[r²SCAN] SrMgZrPt2 (space group I-4m2, tetragonal), on the lattice of SrMgTiPt2: c-axis resistivity–mean free path product = 18.32 10⁻¹⁶ Ω m²
[r2SCAN+rVV10] Na2CeSbSe4 (space group P2/m): local magnetic moment on Ce = 1.01 Bohr magnetons
[r²SCAN] Zr4InSbN2 (space group P-6m2, hexagonal): partial DOS of Zr 4d states at EF per eV and Zr atom = 0.80, partial DOS of In 5s states at EF per eV and In atom = 0.039, partial DOS of In 5p states at EF per eV and In atom = 0.30, partial DOS of Sb 5s states at EF per eV and Sb atom = 0.019, partial DOS of Sb 5p states at EF per eV and Sb atom = 0.27, partial DOS of N 2p states at EF per eV and N atom = 0.070
[r2SCAN+rVV10] Sr3LaP3 (space group P2_13, cubic), at 600 K: phonon frequency below which 50% of the heat is carried for a grain size of 100 nm = 44 1/cm, phonon frequency below which 90% of the heat is carried for a grain size of 100 nm = 118 1/cm
[r²SCAN] YbMn2As2 (space group P-3m1, trigonal): Re(ε) at 633 nm = 11, dielectric loss factor ε″ at 633 nm wavelength = 6.7
[r²SCAN] germanium with an amorphous scandium disilicate overlayer (remark: a learned potential made the glass; this method failed its lab check): mass density of the insulator = 2.704 g/cc, ion-clamped dielectric constant of the insulator = 2.813
[r2SCAN with HSE06 band edges] rock-salt MgS, Va_S (remark: further charges may be stable): (2+/+) CTL above the VBM = 2.09 eV, (2+/+) CTL below the CBM = 1.71 eV, (+/0) CTL above the VBM = 2.63 eV, (+/0) CTL below the CBM = 1.18 eV
[r2SCAN+rVV10] 1T-NbS2 (space group P-3m1): elastic constant C11 = 164 GPa, elastic constant C12 = 37.3 GPa, elastic constant C13 = 12.2 GPa, elastic constant C33 = 50.5 GPa, elastic constant C44 = 16.1 GPa, elastic constant C14 = -6.9 GPa
[HSE06] HgScNpO6 (space group P312, trigonal): theoretical energy gap = 2.61 eV
[r²SCAN] La3Rh4Al2 (space group C2/m, monoclinic) (remark: metallic, and in good metals electrons carry most of the heat): bulk-to-shear modulus ratio = 5.33, compressional wave velocity = 3.97 km/s, shear sound velocity = 1.54 km/s, average acoustic velocity = 1.74 km/s, T_Debye = 187 K, κ_min = 0.51 W m-1 K-1
[r2SCAN+rVV10 with HSE06 band edges] P21/m HfSe3(001) on Cmc21 Si2N2O(110): VBM of HfSe3 relative to Si2N2O = 1.43 eV, CBM of HfSe3 relative to Si2N2O = -4.39 eV
[r2SCAN+rVV10] (NO2)ClO4 (space group C2/c, monoclinic): dNN(N–O) = 1.12 Å, dNN(Cl–O) = 1.44 Å
[PET-OMat-S (machine-learned potential)] Mg2CdN2 (space group I4/mmm, tetragonal): lowest ω_opt(Γ) (< 0 if imaginary) = 103.3 1/cm
[r2SCAN+SOC] LaYAl2 (space group P4/mmm, tetragonal), Ga_Al, 1 in 16: substitutional energy = -0.43 eV
[HSE06] K3CaCd2F9 (space group P-3m1, trigonal): theoretical energy gap = 6.20 eV
[B3PW91] MgAg2TiS4 (space group I-42m): theoretical Eg (direct) = 2.814 eV